Simulation summary

C2/c Bi₂Ti₄O₁₁ (201)/F4̄3m GaSb (110) interface by r2SCAN+rVV10 -> work per unit area to separate the interface into two free surfaces 0.54 J/m², closest atomic contact across the interface 1.86 Å
K₂CoBr₂Cl₄ (C2/m) by r2SCAN+U+rVV10 -> site-projected magnetic moment of Co 1.80 Bohr magnetons, site-projected magnetic moment of Br -0.14 Bohr magnetons, site-projected magnetic moment of Cl -0.09 Bohr magnetons
LaCuS₂ (P2₁/c), iodine-for-sulfur substitution (3-fold site), 1 out of 16 by DFT (r2SCAN) -> unit cell dimension a 6.533 Å, unit cell dimension b 7.444 Å, unit cell dimension c 7.126 Å, ΔV/V (per-atom volumes) 3.635 %
Sr3SbAs2 (P-62m) by r2SCAN+rVV10 -> E_hull 21 meV/atom, cohesive energy E_c 3.69 eV atom⁻¹, density 4.51 g/cm3, formation energy with SOC -1.231 eV atom⁻¹
cubic SrSi₂, p-type carriers by HSE06 with spin–orbit coupling -> (PF/τ)_max (300 K, abs(S) ≥ 100 μV/K) 10 ×10¹⁰ W/(m K² s), (PF/τ)_max (600 K, abs(S) ≥ 100 μV/K) 29 ×10¹⁰ W/(m K² s)
Ba₂Zn₆In (P3̄m1) by DFT (r2SCAN) -> volume per atom 23.0 A^3/atom
CuGa₂AsS₂ (I4̄m2), uniaxial [100] strain of -1% by PET-MAD-S 1.6+D3(BJ) (machine-learned potential) -> volume per atom 19.7 A^3/atom
La₉In₃O₂ (P3̄m1) by DFT (r2SCAN) -> max. atomic moment 0.14 Bohr magnetons, magnetization 0.00 T, absolute value of the spin polarization at E_F 0.00 %, energy gain of the FM state over the most stable alternative spin configuration -24 meV per magnetic atom